Simulation summary

According to r²SCAN, Cu1 Mn1 Sc2 Si4 (Amm2, no. 38) (-2.4% equibiaxial strain in (001)) has a maximum first-shell Si–neighbour separation r_max of 3.126 Å and an out-of-plane strain ε⊥ for the (001) orientation of 1.606 %.